DFT results

crystal	space group	functional	E_form [eV atom⁻¹]
InSbTe3	Pnma, #62	r2SCAN+rVV10	-0.2